Simulation summary

With r²SCAN+U, we obtain for Zn2NiPaO6 [C2/c] a theoretical bandgap energy of 0.0 eV.
Calculations on Ni2HfGe [Cmcm, #63] with r2SCAN yield a ρλ figure of merit along the worst transport axis of 22.9 ×10⁻¹⁶ Ω m².
With r²SCAN+DMFT at 600 K with a fixed double counting, paramagnetic, we obtain for FePd2Cd [P4/mmm, #123] (double counting: fixed, bands: r2scan, kelvin: 600) a theoretical paramagnetic-phase band gap from dynamical mean-field theory of 0.0 eV, a largest persistent on-site moment along one axis in the paramagnetic DMFT solution of 2.86 Bohr magnetons and a largest single-axis instantaneous local moment from dynamical mean-field theory of 2.94 Bohr magnetons.
With r2SCAN, we obtain for GaAl2Bi3 [Pmn21] (on the lattice of GaAl2Sb3) an avg. NN distance rNN of 2.665 Å and an average distance from the Bi site to its 4 nearest neighbors of 2.669 Å.
Calculations on F on Se's site in 3R-MoSeS [R3m] (in the growth that favours it most) with r²SCAN+rVV10 with HSE06 band edges yield a formation energy with the Fermi level at midgap of 1.35 eV.
With r2SCAN, we obtain for Ag2ZnPbTe4 [I-42m] (at 2 GPa) a minimum optical phonon frequency ω_min at the Γ point (imaginary modes negative) of 26.09 cm⁻¹.
With r2SCAN, we obtain for CuGaTeS [Cc, #9] an isochoric specific heat capacity (298 K) of 0.318 J/(g K).
Calculations on Sc3MgAl [Cmcm, #63] with r2SCAN yield a plasma energy ħω_p of 2.32 eV, a √⟨v_F²⟩ of 2.52 ×10⁵ m/s, a ρ0λ product of 24.9 ×10⁻¹⁶ Ω m², a minimum plasma frequency of 2.20 eV, a largest intraband plasma frequency of 2.48 eV and a ρ × λ (best axis) of 23.7 ×10⁻¹⁶ Ω m².
Calculations on KLiMgS2 [C2/m] with HSE06 yield a theoretical smallest direct band-gap energy Eg,dir of 4.05 eV and a theoretical band gap with SOC of 4.03 eV.
With HSE06, we obtain for Ca4MgS5 [I4/m, #87] a theoretical bandgap energy of 3.6 eV.
With PBEsol, we obtain for BaZnGa [C2/m, #12] an atomic volume of 24 Å³ per atom.
With r2SCAN, we obtain for ZrNbW4 [F-43m, #216] an enthalpy of formation of 0.0 eV per atom.